DFT results

KLaBiTaO6 [P4mm] by MACE-MPA-0 (machine-learned potential) → unit-cell volume 162.7 Å³, number of formula units Z 1
CrTaNbN<sub>3</sub> [P3m1] by PET-OMat-S (machine-learned potential) → unit-cell volume 60.88 Å³, number of atoms in the cell 6
EuGe2-type barium disilicide by HSE03 → unit-cell volume 75.92 Å³, number of formula units Z 1
GaAlSb<sub>2</sub> [P-4m2] by MACE-MPA-0 (machine-learned potential) → unit-cell volume (4 atoms) 119.4 Å³